Computed values

r²SCAN+U run on Ba2CuF14MgV2 in C2/c, monoclinic finished: electric field gradient V_zz at V = -8.96 ×10²¹ V/m², asymmetry parameter of the electric field gradient at V = 0.36, magnitude of C_Q(V) = 11.3 MHz, maximum vanadium nuclear quadrupole resonance (NQR) frequency = 2.38 MHz